When C13H15ClN2O6 in P21 is calculated with r2SCAN+rVV10 shifted to the HSE06 gap, the refractive index at long wavelengths is 1.74, the electronic permittivity is 3.02, the refractive index at 589 nm is 1.80, the birefringence at long wavelengths is 0.146, the birefringence at 589 nm is 0.179 and the Abbe number is 11.